DFT results

NbSTe (Cm, No. 8); rVV10; cell volume (24 atoms) 585.2 Å³; volume per atom 24.38 Å³
C2H8ClNOSn (P-1); HSE06+D3(BJ); cell volume (Z = 2) 323.6 Å³
Mo2Mn3Si (P63/mmc, No. 194); r2SCAN; cell volume 155.6 Å³; number of formula units Z 2
spinel MgRh2O4 (Fd-3m); PBEsol; cell volume 619.4 Å³; number of formula units Z 8
Ra2YPaO6 (I4/m, No. 87); HSE06; cell volume (Z = 2) 343.2 Å³; volume per atom 17.16 Å³
Bi3SbTe6 (Pm); PBE+D3(BJ); cell volume 332.0 Å³; number of formula units Z 1; volume per atom 33.20 Å³
Ag2ZnCl4 (Fddd, No. 70); r2SCAN+D4; cell volume (56 atoms) 1345 Å³
LiBSe2 (I-42d, No. 122); HSE06; cell volume 281.1 Å³; number of formula units Z 4; volume per atom 17.57 Å³
NaBiSe2 (Fdd2, No. 43); r2SCAN+rVV10; cell volume 848.0 Å³; number of atoms in the cell 32; volume per atom 26.50 Å³
BaSrCa2P2O (I4mm, No. 107); MACE-MPA-0 (machine-learned potential); cell volume (Z = 2) 349.0 Å³
ideal β-cristobalite SiO2; SevenNet-0 (machine-learned potential); cell volume 414.8 Å³; number of atoms in the cell 24
PdAl2 (Fm-3m, No. 225); r2SCAN; cell volume (Z = 4) 205.7 Å³; volume per atom 17.14 Å³
PdCu2Cd2 (R-3m, No. 166); r2SCAN+D3(BJ); cell volume (hexagonal axes) 228.4 Å³; number of atoms in the cell 15
Ag2CuAsS4 (I-4); MACE-MPA-0 (machine-learned potential); cell volume (16 atoms) 345.0 Å³
ordered Ta2In0.5Ga0.5 (C2/m, No. 12); r2SCAN; cell volume 216.7 Å³; number of atoms in the cell 12; volume per atom 18.06 Å³
Cd3STe2 (Imm2, No. 44); r2SCAN; cell volume 379.5 Å³; number of formula units Z 2